Simulation summary

At the LDA level, GaCu4Zr (F-43m) shows a unit cell volume of 314.7 Å³ and a number of atoms in the cell of 24. According to r²SCAN, Al4CuAg2 (Imm2) has a conventional cell volume (14 atoms) of 217.1 Å³ and a volume per atom of 15.51 Å³. According to r²SCAN+SOC, Ta3ZrVN5 (P3m1) has a volume of the conventional unit cell of 106.2 Å³ and a number of formula units Z of 1. At the PBE level, fcc Al shows a cell volume V (4 atoms) of 65.85 Å³. At the PET-MAD-S 1.6 (machine-learned potential) level, Si5GeN8 (Pm) shows a volume of the conventional unit cell of 149.7 Å³ and a number of formula units Z of 1. At the PBEsol level, Al2GaBAs4 (R3m) shows a cell volume V (hexagonal axes, 24 atoms) of 491.5 Å³. At the PBEsol level, InGa5As6 (P3m1) shows a unit-cell volume (12 atoms) of 283.0 Å³. At the WC level, LuBaTe2Br (P4/mmm) shows a conventional cell volume (Z = 1) of 178.0 Å³. At the r²SCAN level, CaReB4 (Cmmm) shows a volume of the unit cell (24 atoms) of 247.7 Å³. According to MS2, Zn2Pt2La (P4/mmm) has a unit cell volume of 95.99 Å³, a number of formula units Z of 1 and a volume per atom of 19.20 Å³. At the r²SCAN level, EuCa2SbN (P4/mmm) shows a cell volume of 118.7 Å³ and a number of atoms in the cell of 5. At the HSE06 level, TeO3 (R-3c) shows a volume of the unit cell (hexagonal axes) of 277.0 Å³ and a number of atoms in the cell of 24. According to CHGNet 0.3.0 (machine-learned potential), NbLaO4 (P-4m2) has a conventional cell volume of 77.06 Å³ and a number of atoms in the cell of 6. According to r²SCAN, PdNiLaAs2 (I-4m2) has a unit-cell volume of 184.8 Å³, a number of atoms in the cell of 10 and a volume per atom of 18.48 Å³. According to Stillinger-Weber (force field), Hg4CdSeS3Te (C222) has a conventional cell volume (40 atoms) of 1086 Å³. According to r²SCAN+rVV10, NbAlInSe5 (P-1) has a unit cell volume (64 atoms) of 1626 Å³ and a volume per atom of 25.41 Å³.